DFT results

Compound, Symmetry, Functional, Barium phonon band centre [1/cm], Antimony phonon band centre [1/cm], Fluorine phonon band centre [1/cm]
BaSbF7, P-1, DFT (r2SCAN), 93, 246, 305